First-principles data

[DFT (PBE)] V6Ni11B4C (C2/m): unit cell volume (44 atoms) = 452.3 Å³